Simulation summary

La3Bi5O8I4Cl4 in Cmm2, no. 35 / r2SCAN+rVV10 / conventional cell volume: 1062 Å³ / number of atoms in the cell: 48 / volume per atom: 22.13 Å³
orthorhombic ruthenium diboride / MACE-MPA-0 (machine-learned potential) / cell volume: 53.34 Å³ / number of formula units Z: 2 / volume per atom: 8.889 Å³
ScRhSn in Pnma, no. 62 / PBEsol / unit-cell volume: 226.8 Å³ / number of atoms in the cell: 12
NaAg3Al2B2S8 in C2, no. 5 / MACE-MPA-0 (machine-learned potential) / volume of the conventional unit cell: 617.1 Å³ / number of atoms in the cell: 32
CaPdGa2Ge in I4mm / HSE06 / unit cell volume (Z = 2): 192.0 Å³
delta-tungsten carbide / SCAN / volume of the unit cell: 20.58 Å³ / number of atoms in the cell: 2 / volume per atom: 10.29 Å³
Mn3In2F8 in C2/m, no. 12 / r2SCAN+U+rVV10 / unit cell volume (Z = 2): 463.8 Å³
Ra6TmAc(BO3)6 in R-3, no. 148 / r2SCAN / unit cell volume (hexagonal axes): 1516 Å³ / number of atoms in the cell: 96
RuRh2PtAl4 in P4mm, no. 99 / PET-OMat-S (machine-learned potential) / volume of the unit cell (Z = 1): 110.3 Å³
ZrNi6Si6 in P6/mmm / r2SCAN / unit cell volume (13 atoms): 157.2 Å³
TiMoN in I41md, no. 109 / PBEsol / volume of the conventional unit cell (12 atoms): 141.8 Å³
RuNi in R-3m / optB88-vdW / conventional cell volume (hexagonal axes): 75.40 Å³ / number of formula units Z: 3
CuAl3As2S2 in P-4m2, no. 115 / PET-OMat-S (machine-learned potential) / unit cell volume: 168.1 Å³ / number of formula units Z: 1
Ga2Al2Bi3Sb in C2, no. 5 / r2SCAN+rVV10 / unit-cell volume (Z = 2): 495.4 Å³ / volume per atom: 30.97 Å³
manganese aluminum in Pm-3m, no. 221 / PBEsol / volume of the unit cell: 24.76 Å³ / number of atoms in the cell: 2
ordered GeS0.5Te0.5 in I-42d, no. 122 / HSE06 / unit cell volume: 412.4 Å³ / number of atoms in the cell: 16